DFT results

formula	space group	functional	magnetisation μ$_{0M}$ [T]
BrClIPu	Imm2	r²SCAN+rVV10	0.40